When CoAgCu (Imm2, orthorhombic) is calculated with PET-OMat-S (machine-learned potential), the conventional cell volume is 81.81 Å³ and the number of formula units Z is 2.
When La4Mg (I4/mmm, tetragonal) is calculated with DFT-r2SCAN, the conventional cell volume is 358.2 Å³ and the number of formula units Z is 2.
When GaS (R-3m) is calculated with PBE+D3(BJ), the conventional cell volume (hexagonal axes, Z = 6) is 258.0 Å³.
We ran DFT-HSE06 on ZrNb6C2N5 (Imm2) and found that its conventional cell volume is 305.2 Å³, its number of atoms in the cell is 28 and its volume per atom is 10.90 Å³.
We ran DFT-PBEsol on BaCa2Ag (P4/mmm, tetragonal) and found that its conventional cell volume (4 atoms) is 141.7 Å³ and its volume per atom is 35.41 Å³.
When AgCu2SbSe4 (I-42m, tetragonal) is calculated with r2SCAN+rVV10, the conventional cell volume is 380.2 Å³, the number of formula units Z is 2 and the volume per atom is 23.76 Å³.
We ran DFT-PBEsol on ordered InAs0.5Sb0.5 (P-4m2, tetragonal) and found that its conventional cell volume is 125.6 Å³ and its number of atoms in the cell is 4.
When BaMn2OSe2 (P4/mmm, tetragonal) is calculated with DFT-r2SCAN, the conventional cell volume is 125.1 Å³, the number of atoms in the cell is 6 and the volume per atom is 20.85 Å³.
When MnCo2Al (Fm-3m) is calculated with DFT-r2SCAN, the conventional cell volume is 181.4 Å³ and the number of formula units Z is 4.
We ran WC on GaBP2 (P3m1, trigonal) and found that its conventional cell volume is 124.9 Å³ and its number of formula units Z is 2.
We ran DFT-r2SCAN on CsMoO3Cl (Pnma, orthorhombic) and found that its conventional cell volume (Z = 4) is 549.4 Å³.
When NaCuS2 (P21/c, monoclinic) is calculated with r2SCAN+rVV10, the conventional cell volume is 314.4 Å³ and the number of formula units Z is 4.
We ran DFT-r2SCAN on Zr2PdPtCu2In2 (P-4m2, tetragonal) and found that its conventional cell volume (8 atoms) is 137.4 Å³.
When ilmenite-type NiTiO3 is calculated with DFT-PBEsol (remark: not the ground state), the conventional cell volume (hexagonal axes, 30 atoms) is 293.7 Å³ and the volume per atom is 9.790 Å³.
We ran DFT-PBEsol on Gd2CrO6 (I-42m, tetragonal) and found that its conventional cell volume is 248.8 Å³ and its number of formula units Z is 2.
When Nb2WZrSe8 (Imm2, orthorhombic) is calculated with PBE+D3(BJ), the conventional cell volume is 517.0 Å³, the number of formula units Z is 2 and the volume per atom is 21.54 Å³.
We ran r2SCAN+SOC on HfV3C2N2 (Pmmm, orthorhombic) and found that its conventional cell volume is 78.04 Å³ and its number of formula units Z is 1.
We ran DFT-r2SCAN on HfMnNiZn2Ge4 (Pmm2, orthorhombic) and found that its conventional cell volume (Z = 2) is 314.3 Å³ and its volume per atom is 17.46 Å³.
When MnTiF6 (P-1) is calculated with DFT-r2SCAN, the conventional cell volume is 110.4 Å³ and the number of formula units Z is 1.
We ran DFT-r2SCAN on Mg4PdAg2In (R-3m) and found that its conventional cell volume (hexagonal axes) is 441.6 Å³, its number of atoms in the cell is 24 and its volume per atom is 18.40 Å³.
We ran DFT-r2SCAN on Sc2ZrRu3Ge3 (Amm2, orthorhombic) and found that its conventional cell volume (Z = 2) is 293.0 Å³ and its volume per atom is 16.28 Å³.
When KYZr2O6 (Amm2, orthorhombic) is calculated with DFT-r2SCAN, the conventional cell volume (Z = 2) is 282.6 Å³.
When ZnBe2V2O8 (P-3) is calculated with DFT-r2SCAN, the conventional cell volume is 143.1 Å³ and the number of formula units Z is 1.
When Bi2RuScO6 (P4/mmm, tetragonal) is calculated with DFT-PBEsol, the conventional cell volume is 125.7 Å³ and the number of atoms in the cell is 10.
When ordered Nb0.8Ta0.2N (R-3m, rhombohedral) is calculated with MACE-MPA-0 (machine-learned potential), the conventional cell volume (hexagonal axes) is 331.2 Å³ and the number of atoms in the cell is 30.
We ran optB86b-vdW on CaIn2F8 (C2/m, monoclinic) and found that its conventional cell volume (22 atoms) is 321.6 Å³.
We ran DFT-PBEsol on KSmTe2 (R-3m, rhombohedral) and found that its conventional cell volume (hexagonal axes) is 433.6 Å³ and its number of atoms in the cell is 12.
We ran GFN1-xTB (tight binding) on B6NP5 (P3m1, trigonal) and found that its conventional cell volume is 131.8 Å³, its number of formula units Z is 1 and its volume per atom is 10.98 Å³.
We ran GFN1-xTB (tight binding) on W3ReS8 (P-6m2, hexagonal) (remark: doubtful: it relaxed to a cell whose proportions differ from the given one's by over 8%) and found that its conventional cell volume is 206.4 Å³ and its number of atoms in the cell is 12.
When Hf2GeTiO8 (Cmmm, orthorhombic) is calculated with DFT-PBEsol, the conventional cell volume is 267.1 Å³ and the number of atoms in the cell is 24.
When Li2BaCaSb2 (P-3m1, trigonal) is calculated with AM05, the conventional cell volume is 163.5 Å³, the number of formula units Z is 1 and the volume per atom is 27.25 Å³.
We ran DFT-PBEsol on Nb4ReMo (Cmmm, orthorhombic) and found that its conventional cell volume is 198.1 Å³ and its number of formula units Z is 2.